Simulation summary

[r2SCAN+rVV10] ML MoSe2/In(101) interface: work of separation without relaxation = 0.454 J/m2, interlayer distance = 3.23 Å, contact work function = 3.92 eV, sheet-induced vacuum level shift = 0.262 eV
[r2SCAN+rVV10] ML MoS2/Y(10-10) interface: work of separation without relaxation = 2.342 J/m2, interlayer distance = 1.934 Å, contact work function = 3.494 eV, sheet-induced vacuum level shift = 1.336 eV